First-principles data

At the DFT (PBE) level, holmium oxychloride [P4/nmm] shows a unit cell volume of 101.9 Å³ and a number of atoms in the cell of 6.

At the r2SCAN+U level, Ca2MoF8 [C2/m] shows a unit cell volume (22 atoms) of 321.2 Å³ and a volume per atom of 14.60 Å³.